[r2SCAN meta-GGA] Ti2FeRh5 [Pbam]: net spin moment = 0.0 Bohr magnetons per atom
[HSE06 hybrid DFT] GaAlSb (Ga content 24.4%) [F-43m], configurationally random alloy: computed fundamental gap including spin–orbit effects = 1.45 eV, computed minimum direct band gap = 1.84 eV, computed band-gap bowing = 0.04 eV
[r2SCAN meta-GGA] rhombohedral Ir3Hf2Si [R-3m]: interband imaginary permittivity ε″ at 3 eV = 14, interband imaginary permittivity ε″ at 5 eV = 11
[r2SCAN meta-GGA] monoclinic barium orthogermanate [P21/c]: phonon frequency ω of the mode with the highest Raman intensity = 753 cm-1, area fraction of the most intense Raman line in per cent = 30, Raman scattering efficiency of the most intense mode = 100 ×10⁻⁹ per cm per sr, combined scattering efficiency of all Raman-active modes = 350 ×10⁻⁹ per cm per sr, ⟨ε∞⟩ = 3.45
[r2SCAN+rVV10] zinc-blende indium arsenide: G = 29 GPa, elastic modulus = 74 GPa; vs lab value: shear modulus 28 GPa, Young's modulus 74 GPa
[r2SCAN + spin-orbit coupling] hexagonal AuNaTe [P63/mmc], holes (remark: The undoped crystal's own electrons and holes change the coefficient by 10 μV/K or more up to 10²⁰ per cm³ at 300 K, up to 10²⁰ at 600 K and up to 10²⁰ at 900 K, and the second set's often at heavier doping and lower temperature too. Those values, of which some even have their sign reversed, hang on the overlap, and on giving electrons and holes the same relaxation time. r2SCAN can close a real gap): maximum S²σ/τ at 300 K = 6.3 ×10¹⁰ W/(m K² s), maximum S²σ/τ at 600 K = 20 ×10¹⁰ W/(m K² s), maximum S²σ/τ at 900 K = 38 ×10¹⁰ W/(m K² s)
[r2SCAN + spin-orbit coupling] trigonal cesium hexachlorocerate(IV) [P-3m1], n-type conduction (remark: The undoped crystal's own electrons and holes change the coefficient by 10 μV/K or more up to 10¹⁹ per cm³ at 900 K, and the second set's often at heavier doping and lower temperature too. Those values, of which some even have their sign reversed, hang on the gap, and on giving electrons and holes the same relaxation time. r2SCAN usually makes a gap too narrow. HSE06 gives these bands a gap of 3.09 eV; The electrons are so heavy that they may hop rather than move in bands, which the calculation assumes): Seebeck coefficient α for a doping density of 1e+18/cm³ at 300 K = -774 μV/K
[r2SCAN meta-GGA] rhombohedral Al3Gd (10-11) surface [R-3m], Gd termination above Al and, on the other side, GdAl termination above Gd: average surface energy = 1.28 J m-2, half the trace of the mean surface stress tensor (tensile positive) = 0.9 N/m
[r2SCAN + spin-orbit coupling] Ba2Mg(BO3)2 [R-3m], holes: Seebeck coefficient α for a doping density of 1e+18/cm³ at 300 K = 573 μV/K, Seebeck coefficient α for a doping density of 1e+19/cm³ at 300 K = 376 μV/K, Seebeck coefficient α for a doping density of 1e+20/cm³ at 300 K = 190 μV/K, Seebeck coefficient α for a doping density of 1e+21/cm³ at 300 K = 57 μV/K
[optB88-vdW] orthorhombic LaO2 [Amm2]: total energy with respect to the Immm structure = -18.73 meV/atom
[SevenNet-l3i5 (machine-learned potential)] Sr2ScO3F [P4/nmm]: lowest zone-centre optic mode frequency (negative when imaginary) = 28.32 cm-1
[r2SCAN+rVV10] rhombohedral Rh3Te8 [R-3]: stiffness matrix element C11 = 134 GPa, stiffness matrix element C12 = 41.1 GPa, stiffness matrix element C13 = 42.3 GPa, stiffness matrix element C33 = 128 GPa, stiffness matrix element C44 = 59.6 GPa, stiffness matrix element C14 = 11.0 GPa
[PET-OMat-S (machine-learned potential)] HfTiZn4Al2 [P-6m2]: modulus of rigidity (Hill average) = 18.80 GPa, Hill-averaged Young's modulus = 52.85 GPa, single-crystal elastic constant C11 = 117.6 GPa, single-crystal elastic constant C12 = 101.0 GPa, single-crystal elastic constant C13 = 75.41 GPa, single-crystal elastic constant C33 = 110.2 GPa
[r2SCAN meta-GGA] TiTa6Ru2 [C2/m]: small-sphere absorption in water over the 400–700 nm range = 11 μm²/μm³, small-sphere absorption in water over the 700–1350 nm range = 3.9 μm²/μm³
[r2SCAN+D3(BJ)] rhombohedral Ti3S3Se2Te [R3], P = 1 GPa: density of states N(E) averaged over approximately EF ± 0.2 eV = 0.258 states/eV per atom
[r2SCAN meta-GGA] tetragonal LiEuS2O8 [P-4n2] (remark: has imaginary modes): lowest phonon frequency ω_min (imaginary shown as negative) = -130 cm-1, highest lattice vibrational frequency = 1214 cm-1